Simulation summary

According to PBEsol+DMFT, HfTiAsP in P63mc has a Sommerfeld coefficient of 3.352 mJ/(mol K²).
At the PBEsol+DMFT level, a (11-20) slab of Ti2FeCoSb2 in #160 (8.2 Å thick layer) shows a Sommerfeld coefficient of 38.808 mJ/(mol K²).
According to PBEsol+DMFT, Ta2V3CN4 in #156 has a Sommerfeld coefficient of 10.87 mJ/(mol K²).
At the PBEsol+DMFT level, VNbCN in C2/m (at 6 GPa) shows a Sommerfeld coefficient of 4.344 mJ/(mol K²).
At the PBEsol+DMFT level, La2Co3Ir3Rh4 in #44 shows a Sommerfeld coefficient of 100.87 mJ/(mol K²).
At the PBEsol+DMFT level, a (1 0 0) slab of LaFe2PN in #63 (7.5 Å thick layer) shows a Sommerfeld coefficient of 24.160 mJ/(mol K²).
According to PBEsol+DMFT, ZrTiNb2Ni4Si8 in I4mm has a Sommerfeld coefficient of 39.22 mJ/(mol K²).
According to PBEsol+DMFT, VSn3S7Se in #156 has a Sommerfeld coefficient of 88.42 mJ/(mol K²).